Computed values

monoclinic Lu1 O4 Y1 (space group Cm)
functional: r2SCAN
remark: signs depend on the cell's orientation
piezoelectric polarisation per unit strain, e31: -0.18 C m⁻²
piezoelectric polarisation per unit strain, e32: 0.04 C m⁻²
piezoelectric polarisation per unit strain, e33: 0.02 C m⁻²
piezoelectric polarisation per unit strain, e35: 0.00 C m⁻²

monoclinic ordered BeSiAs1.5P0.5 (space group C2)
functional: r2SCAN
remark: signs depend on the cell's orientation
piezoelectric polarisation per unit strain, e34: 0.12 C m⁻²
piezoelectric polarisation per unit strain, e36: 0.11 C m⁻²

monoclinic ordered WSe0.5S1.5 (space group Pm)
functional: r²SCAN+rVV10 and r²SCAN
remark: signs depend on the cell's orientation
piezoelectric polarisation per unit strain, e11: 0.34 C m⁻²
piezoelectric polarisation per unit strain, e12: -0.35 C m⁻²
piezoelectric polarisation per unit strain, e13: 0.00 C m⁻²
piezoelectric polarisation per unit strain, e15: -0.01 C m⁻²
piezoelectric polarisation per unit strain, e24: -0.01 C m⁻²
piezoelectric polarisation per unit strain, e26: -0.34 C m⁻²

IrSbTe (space group P213)
functional: r2SCAN
remark: signs depend on the cell's orientation
piezoelectric polarisation per unit strain, e14: 0.14 C m⁻²

ScInCrF6 (space group C2)
functional: r²SCAN+U and HSE06
remark: signs depend on the cell's orientation
piezoelectric polarisation per unit strain, e14: -0.10 C m⁻²
piezoelectric polarisation per unit strain, e16: -0.06 C m⁻²
piezoelectric polarisation per unit strain, e21: 0.29 C m⁻²
piezoelectric polarisation per unit strain, e22: 0.50 C m⁻²
piezoelectric polarisation per unit strain, e23: 0.25 C m⁻²
piezoelectric polarisation per unit strain, e25: 0.08 C m⁻²

hexagonal Ba3 In1 Ir1 O9 Ru1 (space group P6_3mc)
functional: r²SCAN and HSE06
remark: signs depend on the cell's orientation
piezoelectric polarisation per unit strain, e15: -0.26 C m⁻²
piezoelectric polarisation per unit strain, e31: -0.05 C m⁻²
piezoelectric polarisation per unit strain, e33: 0.14 C m⁻²

monoclinic ordered ZnSnSb1.5P0.5 (space group C2)
functional: r²SCAN+rVV10 and r²SCAN
remark: signs depend on the cell's orientation
piezoelectric polarisation per unit strain, e34: -0.04 C m⁻²
piezoelectric polarisation per unit strain, e36: -0.05 C m⁻²

low-cristobalite aluminium phosphate (space group C222_1)
functional: r2SCAN
remark: signs depend on the cell's orientation
piezoelectric polarisation per unit strain, e14: -0.27 C m⁻²
piezoelectric polarisation per unit strain, e25: -0.27 C m⁻²
piezoelectric polarisation per unit strain, e36: -0.11 C m⁻²

monoclinic Ag4 Hg1 S7 Si2 (space group Cc)
functional: r2SCAN
remark: signs depend on the cell's orientation
piezoelectric polarisation per unit strain, e31: 0.44 C m⁻²
piezoelectric polarisation per unit strain, e32: -0.37 C m⁻²
piezoelectric polarisation per unit strain, e33: 0.08 C m⁻²
piezoelectric polarisation per unit strain, e35: 0.61 C m⁻²

hexagonal aluminum monoselenide (space group P-6m2)
functional: r²SCAN+rVV10 and r²SCAN
remark: signs depend on the cell's orientation
piezoelectric polarisation per unit strain, e22: 0.10 C m⁻²

triclinic Au2 Ba1 Ge1 S1 Se3 (space group P1)
functional: r²SCAN+rVV10 and r²SCAN
remark: signs depend on the cell's orientation
piezoelectric polarisation per unit strain, e31: -0.05 C m⁻²
piezoelectric polarisation per unit strain, e32: 0.03 C m⁻²
piezoelectric polarisation per unit strain, e33: 0.07 C m⁻²
piezoelectric polarisation per unit strain, e34: 0.02 C m⁻²
piezoelectric polarisation per unit strain, e35: -0.09 C m⁻²
piezoelectric polarisation per unit strain, e36: 0.09 C m⁻²

trigonal Ge1 La1 O6 Sb1 (space group P312)
functional: r2SCAN
remark: signs depend on the cell's orientation
piezoelectric polarisation per unit strain, e14: 0.09 C m⁻²
piezoelectric polarisation per unit strain, e22: -0.24 C m⁻²

cubic sodium bromate (space group P2_13)
functional: r2SCAN
remark: signs depend on the cell's orientation
piezoelectric polarisation per unit strain, e14: -0.03 C m⁻²

orthorhombic Ag1 Ba1 O9 P3 (space group P2_12_12_1)
functional: r2SCAN
remark: signs depend on the cell's orientation
piezoelectric polarisation per unit strain, e14: -0.07 C m⁻²
piezoelectric polarisation per unit strain, e25: 0.02 C m⁻²
piezoelectric polarisation per unit strain, e36: 0.10 C m⁻²

Ba2CaBi2 (space group Cmc21)
functional: r²SCAN+rVV10 and r²SCAN
remark: signs depend on the cell's orientation
piezoelectric polarisation per unit strain, e15: 0.06 C m⁻²
piezoelectric polarisation per unit strain, e24: -0.11 C m⁻²
piezoelectric polarisation per unit strain, e31: 0.16 C m⁻²
piezoelectric polarisation per unit strain, e32: -0.23 C m⁻²
piezoelectric polarisation per unit strain, e33: 0.22 C m⁻²